DSH run on MgHfSiO5 (space group Cc) finished: computed band gap = 8.0 eV